Crystal & Space group & Case & Functional & Remark & Result \\
\hline
Sr2Au2BiSb & P-6m2 & - & r2SCAN+rVV10 & - & mean Bader effective charge QB of Sr 1.46 e; mean Bader effective charge QB of Au -0.89 e; mean Bader effective charge QB of Bi -0.53 e; mean Bader effective charge QB of Sb -0.61 e \\
In2Si2O7 & Fd-3m & +2% biaxial strain in the (001) plane & GAM & - & reciprocal of the direction-averaged inverse hole effective mass 1.715 m_e; elastic strain energy 9.695 meV/atom; average of the two in-plane principal stresses (tension taken as positive) 8.160 GPa \\
monoclinic BaZn2(PO4)2 & P2_1/c & K substituting for Ba, under the most favorable growth conditions for the defect & r2SCAN with HSE06 band edges & further charges may be stable & ΔHf (EF = E_VBM + Eg/2) -0.27 eV \\
hexagonal KAgTe & P6_3/mmc & - & r2SCAN+rVV10 & - & electron density-of-states effective mass 0.14 m_e; conduction band effective density of states Nc at room temperature 1.4e+18 per cm³; energy separation to the next conduction band 0.38 eV; effective mass of a hole (m*h) 0.36 m_e; DOS effective mass m*_DOS (holes) 0.85 m_e; effective density of states in the valence band at room temperature 2e+19 per cm³ \\
monoclinic Nb2PdTe6 & C2/m & - & vdW-DF-cx & - & heat of formation -0.40 eV/atom \\
monoclinic SnGeS3 & P2_1/c & H at an interstitial site, under the most favorable growth conditions for the defect & r2SCAN+rVV10 with HSE06 band edges & - & ΔHf (EF = E_VBM + Eg/2) 1.51 eV \\
AlGaAs2(001) [zincblende (100)]/BeTe(100) heterostructure, coincidence cell 2 & - & - & r2SCAN+rVV10 with dielectric-dependent hybrid r2SCAN band edges & not checked against measurements & VBO (AlGaAs2 relative to BeTe) -0.26 eV; CBO (AlGaAs2 relative to BeTe) -1.13 eV \\
α-Al2O3 & - & H–O defect pair (H(i)–O(i)) & PBE0 & the host may rearrange around H_i–O_i(+3) & (+3/+2) defect level above the top of the valence band 0.43 eV \\
hexagonal Zr4AlC2S & P-6m2 & - & DFT-r2SCAN & - & unscreened intraband plasma energy 2.96 eV; minimum unscreened plasma energy over polarizations 1.80 eV; energy of the lowest plasmon mode 18.83 eV; solar-weighted absorptance of an optically thick sample 50 %; VLT (10 nm film) 33 %; bandwidth of hyperbolic dispersion 0.00 eV \\
monoclinic Ag3Mg2O2(AsO4) & Cm & - & DFT-HSE06 & - & computed band-gap energy 2.19 eV \\
GdNbO4 & P2/c & - & DFT-r2SCAN & - & Nb–O nearest-neighbor distance 1.86 Å; Gd–O nearest-neighbor distance 2.34 Å \\
YPd & Pm-3m & - & RPA@r2SCAN & - & relative total energy (Cmcm phase taken as zero) 25.76 meV/atom \\
triclinic Sr7Pa4ZrF44 & P1 & - & DFT-HSE06 & - & computed band-gap energy 3.77 eV \\
trigonal BaCd2SbAs & P3m1 & - & r2SCAN+rVV10 & - & perceptual lightness L* 72; colour parameter a* 1; b* 2; CIELAB chroma C* 2 \\
trigonal ordered W0.25Mo0.75S0.25Se1.75 & P3m1 & at 6 GPa & rVV10 & - & volume per atom 19.1 Å³ per atom \\
tetragonal Ca2MgO2Br2 & I4/mmm & - & r2SCAN+rVV10 & - & energy above hull (E_hull) 64 meV/atom; E_coh 4.86 eV/atom; crystal density 3.84 g/cm^3 \\
BaCu2O4 & I41/a & temperature: 300 & derived from AMSET without the carriers' screening of phonons (r2SCAN's bands fitted to HSE06's, with spin-orbit coupling), and from the phonons' Boltzmann equation (r2SCAN) & - & peak n-type ZT at 900 K with the lattice thermal conductivity scaled from 300 K 0.19 \\
monoclinic ordered Rb0.5Na0.5AsO3 & C2/c & - & DFT-r2SCAN & - & volume per atom 16.3 Å³ per atom \\
hexagonal LaTiB4 & P6/mmm & - & DFT-r2SCAN & - & mean Bader effective charge QB of La 1.02 e; mean Bader effective charge QB of Ti 1.63 e; mean Bader effective charge QB of B -0.66 e \\
orthorhombic Y3ScSi2 & Immm & - & DFT-r2SCAN & - & scandium electric field gradient (Vzz) -2.57 ×10²¹ V/m²; (Vxx − Vyy)/Vzz at the Sc site 0.61; unsigned quadrupole coupling constant (QCC) of Sc 13.7 MHz; position of the highest-frequency peak in the scandium NQR spectrum 2.82 MHz; silicon electric field gradient (Vzz) 0.93 ×10²¹ V/m²; (Vxx − Vyy)/Vzz at the Si site 0.68 \\
tetragonal Ag2CdTiS4 & I-42m & - & r2SCAN + SOC & - & valence-band spin splitting 14 meV; valence-band spin-splitting coefficient α 0.22 eV Å; spin splitting of the conduction band 0.00 meV \\
tetragonal Pd7AgSe2 & I4/mmm & - & DFT-r2SCAN & - & silver electric field gradient (Vzz) 0.08 ×10²¹ V/m²; (Vxx − Vyy)/Vzz at the Ag site 0.00 \\
alpha-Zn3(PO4)2 & - & compare: elements & RPBE & - & DFT-RPBE band gap energy Eg 3.45 eV \\
P63/mmc Cr2AlC(0001) on Fm-3m BaO(100) & - & - & r2SCAN+rVV10 & - & minimum atom–atom distance between film and substrate 1.76 Å; interface dipole Δ 3.14 eV \\